At the HSEsol level, Cu16Zn8InSn7Te7Se24Cl (space group Cm) shows a density of 5.75 g/cm³. At the HSE06 hybrid DFT level, cubic AgBC4P4 (space group P-43m) shows a density of 1.735 g/cm³, a mean distance to the nearest neighbour of 1.641 Å, a lattice constant a of 6.528 Å and a mean distance from P to its nearest neighbour of 1.537 Å. At the r2SCAN meta-GGA level, MgIn (space group P4/mmm) shows a density of 5.09 g/cm³, an energy above competing phases of -10 meV/atom, a cohesive energy of 2.19 eV/atom and a states at Fermi level of 0.36 per eV per atom. According to r2SCAN meta-GGA, monoclinic MgZr2O5 (space group C2/c) has a density of 4.99 g/cm³, an energy above competing phases of 89 meV/atom and a cohesive energy of 6.87 eV/atom. According to r2SCAN meta-GGA, monoclinic Ba2CuTaTe5 (space group P21/c) has a density of 5.77 g/cm³, an energy above competing phases of 57 meV/atom and a cohesive energy of 4.11 eV/atom. At the r2SCAN meta-GGA level, trigonal ScMg2Ge2 (space group P-3m1) shows a density of 3.74 g/cm³, an energy above competing phases of 118 meV/atom, a cohesive energy of 3.49 eV/atom and a states at Fermi level of 0.36 per eV per atom. According to a learned potential, amorphous As27Sb12Se51.2Te9.8 has a density of 4.692 g/cm³ and a number density of 32.201 atoms/nm³. According to r2SCAN+U, triclinic Lu24Cu7MnO48 (space group P-1) has a density of 9.28 g/cm³ and an energy above competing phases of 44 meV/atom. At the r2SCAN meta-GGA level, cubic Ba3Bi4O12 (space group Im-3m) shows a density of 7.63 g/cm³, an energy above competing phases of 21 meV/atom, a cohesive energy of 4.34 eV/atom and a states at Fermi level of 0.08 per eV per atom. According to r2SCAN+rVV10, tetragonal Np2SbO2 (space group I4/mmm) has a density of 10.42 g/cm³, an energy above competing phases of -43 meV/atom, a cohesive energy of 6.31 eV/atom and a states at Fermi level of 0.46 per eV per atom. According to r2SCAN+rVV10, Si0.77Mg0.23O1.04N0.49 glass (remark: a learned potential made the glass) has a density of 2.77 g/cm³. At the r2SCAN+rVV10 level, HfRu2Ir2Ga3 (space group P-4m2) shows a density of 14.14 g/cm³, an energy above competing phases of -17 meV/atom, a cohesive energy of 6.23 eV/atom and a states at Fermi level of 0.19 per eV per atom. At the r2SCAN meta-GGA level, rhombohedral Ba3Ta2O8 (space group R-3m) shows a density of 6.59 g/cm³, an energy above competing phases of 51 meV/atom and a cohesive energy of 6.68 eV/atom. At the r2SCAN meta-GGA level, cubic NiBe5 (space group F-43m) shows a density of 3.57 g/cm³, an energy above competing phases of -8 meV/atom, a cohesive energy of 4.19 eV/atom and a states at Fermi level of 0.17 per eV per atom. At the r2SCAN+rVV10 level, ZnO-Ga2O3-In2O3 glass (molar ratio 80.2:15:4.8) (remark: a learned potential made the glass) shows a density of 5.55 g/cm³. At the r2SCAN+U level, triclinic Y16VMo15O48 (space group P-1) shows a density of 6.21 g/cm³ and an energy above competing phases of 2 meV/atom. At the r2SCAN meta-GGA level, Li3SnSb3Te7 (space group R3) shows a density of 5.61 g/cm³, an energy above competing phases of 18 meV/atom and a cohesive energy of 2.73 eV/atom. At the r2SCAN meta-GGA level, non-crystalline Fe47Co19Ta5B29 (at.%) (remark: a learned potential made the glass) shows a density of 8.218 g/cm³ and a formation energy of -0.038 eV/atom. According to r2SCAN meta-GGA, trigonal Ti3Ta2N4 (space group P-3m1) has a density of 9.62 g/cm³, an energy above competing phases of 30 meV/atom and a states at Fermi level of 0.42 per eV per atom. At the r2SCAN+rVV10 level, In2O3–ZnO–Ga2O3–MgO glass (27.8 mol% In2O3, 40.3 mol% ZnO, 11.1 mol% Ga2O3, 20.8 mol% MgO) (remark: a learned potential made the glass) shows a density of 5.832 g/cm³, a Young's modulus of 101.280 GPa, a mean coordination of the cations of 4.818, a mean bond length of 2.054 Å and a formation energy of -1.896 eV/atom. At the r2SCAN+rVV10 level, orthorhombic Pb2Se5 (space group P21212) shows a density of 6.70 g/cm³, an energy above competing phases of 36 meV/atom and a cohesive energy of 3.16 eV/atom. According to r2SCAN+U, alpha-FeSO4 has a density of 3.61 g/cm³ and an energy above competing phases of -64 meV/atom. Measurements on FeSO4 (Cmcm) find a density of 3.65 g/cm³ (α, CrVO4 type, powder, X-ray density). At the r2SCAN meta-GGA level, orthorhombic RbOCN (space group Ima2) shows a density of 2.91 g/cm³, an energy above competing phases of 29 meV/atom and a cohesive energy of 5.08 eV/atom. At the r2SCAN meta-GGA level, trigonal Ti3Mn2Au (space group P-3m1) shows a density of 7.83 g/cm³, a cohesive energy of 4.18 eV/atom and a states at Fermi level of 0.98 per eV per atom.